Simulation summary

[DFT-HSE06] Ta3Al (Cmcm), (010) surface, 9.5 Å film: density of states within about 0.2 eV of the Fermi energy = 0.615 states/eV per atom
[vdW-DF3-opt1] NiAs-type titanium(II) sulfide, -2.4% biaxial strain in the (10-10) plane (remark: doubtful: the average over energy may be far from the value at the Fermi level itself, and can even change the other way): density of states within about 0.2 eV of the Fermi energy = 0.583 states/eV per atom